Formula; Space group; Theory; Cv (T = 50 K) [J/(mol K)]; Cv (T = 100 K) [J/(mol K)]; Cv (T = 200 K) [J/(mol K)]; Cv (T = 298 K) [J/(mol K)]; Cv (T = 600 K) [J/(mol K)]; Cv (T = 1000 K) [J/(mol K)]
KNaO; P4/nmm; r²SCAN; 16.8; 39.9; 61.5; 68.1; 73.2; 74.1
Ca2MgAsP; Cmc2_1; r²SCAN; 26.5; 70.5; 105.0; 115.0; 122.0; 124.0
terbium scandate (TbScO3); Pnma; r²SCAN; 15.5; 39.5; 78.5; 98.5; 117.0; 122.0
potassium heptafluoroprotactinate(V) (K2PaF7); C2/c; r²SCAN; 58; 126; 195; 221; 242; 247
SrCaSn; Pnma; r²SCAN; 36.3; 59.4; 70.2; 72.6; 74.4; 74.7
Sr3Cr2O6; I4/mmm; r2SCAN+U; 36; 106; 188; 226; 260; 268
Mn2(HPO3)F2; Pnma; r2SCAN+U; 27.0; 74.7; 129.6; 156.6; 193.5; 209.7
chalcopyrite BeSnAs2; -; r²SCAN; 24.0; 50.8; 76.4; 87.2; 96.0; 98.4
MgZn2CrN4; Pmn2_1; r²SCAN; 19.2; 55.2; 110.4; 144.0; 181.6; 192.8
LaCr(PO4)2; P-3; r2SCAN+U; 31; 80; 151; 196; 258; 282
barium trisulfide (BaS3); P-42_1m; r2SCAN+rVV10; 30.8; 60.0; 82.8; 90.8; 97.2; 98.8
Ba2MoO3F4; Cc; r²SCAN; 55; 119; 183; 209; 236; 244
CuZn2F6; P2_1/c; r²SCAN; 36.9; 97.2; 166.5; 193.5; 216.0; 221.4
CaAlB3O7; Cmme; r²SCAN; 10; 41; 109; 163; 246; 277
SrHfTeO6; P-31c; r²SCAN; 33.3; 73.8; 133.2; 169.2; 207.0; 217.8
Y3Mg7Ru; P6_3/mmc; r²SCAN; 80; 180; 243; 260; 271; 273